crystal	symmetry	functional	result
bismuth selenide chloride (BiSeCl)	Pnma	r2SCAN	unit cell volume (Z = 4) 352.6 Å³
dimagnesium germanide (Mg2Ge)	P-62m	PBEsol	unit cell volume (Z = 3) 178.2 Å³; volume per atom 19.80 Å³
KYZnTe3	Cmcm	r²SCAN+rVV10	unit cell volume 777.8 Å³; number of formula units Z 4
PtCu3Zn4	I4/mmm	r2SCAN	unit cell volume 207.0 Å³; number of atoms in the cell 16
antiperovskite La3AlN	Pm-3m	r²SCAN+rVV10	unit cell volume 131.3 Å³; number of atoms in the cell 5
Ba4Rh3O10	P2_1/c	r2SCAN	unit cell volume 508.0 Å³; number of formula units Z 2; volume per atom 14.94 Å³
Ni2PtCu	I-4m2	r2SCAN	unit cell volume 96.64 Å³; number of atoms in the cell 8
hexagonal dinickel phosphide	-	PBE	unit cell volume (Z = 3) 100.8 Å³
MgW2Si2	P4/mbm	r2SCAN	unit cell volume (10 atoms) 145.0 Å³
RbInHf2O6	P4/mmm	MACE-MPA-0 (machine-learned potential)	unit cell volume 153.7 Å³; number of formula units Z 1; volume per atom 15.37 Å³
brownmillerite dicalcium ferrite	-	vdW-DF2	unit cell volume (36 atoms) 473.0 Å³
La2ScNiPt2C4	Pm	r2SCAN	unit cell volume (Z = 8) 1313 Å³
half-Heusler ScNiSb	-	PBE	unit cell volume 228.8 Å³; number of atoms in the cell 12
Nd2Te3	Pnma	r2SCAN	unit cell volume 661.6 Å³; number of atoms in the cell 20
Au2BiScO4	P-3m1	PBEsol	unit cell volume 125.1 Å³; number of atoms in the cell 8
AlV(BO3)2	R-3	r²SCAN+U	unit cell volume (hexagonal axes, Z = 3) 253.5 Å³
Ag2HgSnTe2Se2	P1	r²SCAN+rVV10	unit cell volume (8 atoms) 242.7 Å³; volume per atom 30.34 Å³
AuCuZn2	Pmmn	HSE06	unit cell volume (8 atoms) 116.4 Å³
InGaSeTe	P-6m2	PBE+D3(BJ)	unit cell volume 238.1 Å³; number of formula units Z 2
Pb2TiNbO6	P4/mmm	PBEsol+U	unit cell volume 127.3 Å³; number of atoms in the cell 10; volume per atom 12.73 Å³
SnGe	P63/mmc	r2SCAN	unit cell volume 230.3 Å³; number of atoms in the cell 8
calcium perchlorate (Ca(ClO4)2)	Fddd	r²SCAN+rVV10	unit cell volume 1022 Å³; number of atoms in the cell 88
LaPdNiGe2	P4/nmm	r2SCAN	unit cell volume (10 atoms) 180.6 Å³
BaMgMnO4	I4mm	r2SCAN	unit cell volume (14 atoms) 188.4 Å³; volume per atom 13.46 Å³